Simulation summary

According to PBE, zinc blende cuprous chloride [F-43m] has a volume of the conventional unit cell of 164.7 Å³ and a number of formula units Z of 4.
According to r2SCAN, Co7Pd [P-6m2] has a volume of the conventional unit cell of 90.32 Å³ and a number of atoms in the cell of 8.
According to LDA, Y3SnN [Pm-3m] has a cell volume (5 atoms) of 103.8 Å³ and a volume per atom of 20.76 Å³.
At the r2SCAN level, manganese ditelluride [P-3m1] shows a volume of the conventional unit cell of 81.93 Å³ and a number of formula units Z of 1.
At the r2SCAN level, CsPdO6I [P312] shows a conventional cell volume of 158.0 Å³ and a number of atoms in the cell of 9.
According to PBEsol, AsTeS2 [P1] has a unit cell volume (Z = 2) of 223.1 Å³.
At the r2SCAN+rVV10 level, YPtSi [Pnma] shows a cell volume V of 221.5 Å³ and a number of atoms in the cell of 12.
At the PET-MAD-S 1.6 (machine-learned potential) level, magnesium telluride [P6_3mc] shows a unit cell volume of 270.2 Å³ and a number of atoms in the cell of 8.
At the r2SCAN level, CaLa2HfO6 [R3] shows a conventional cell volume (hexagonal axes) of 445.2 Å³, a number of formula units Z of 3 and a volume per atom of 14.84 Å³.
According to HSE06, Al3B2Sb5 [I-4m2] has a cell volume (20 atoms) of 487.8 Å³.
At the r2SCAN level, Ag4RuO5 [P-1] shows a volume of the conventional unit cell of 270.2 Å³ and a number of atoms in the cell of 20.
According to PBEsol, Mn2Ru4SbAs [P4/mmm] has a volume of the unit cell of 111.4 Å³ and a number of atoms in the cell of 8.
According to r2SCAN, rock-salt VC [Fm-3m] has a unit-cell volume (Z = 4) of 71.60 Å³.
According to PBEsol, MgPt2In [I4/mmm] has a unit cell volume of 130.2 Å³, a number of atoms in the cell of 8 and a volume per atom of 16.27 Å³.
According to r2SCAN, YUSi [P4/nmm] has a cell volume V of 134.9 Å³ and a number of formula units Z of 2.
According to SCAN+rVV10, LaFCl2 [R3m] has a unit cell volume (hexagonal axes, Z = 3) of 284.3 Å³.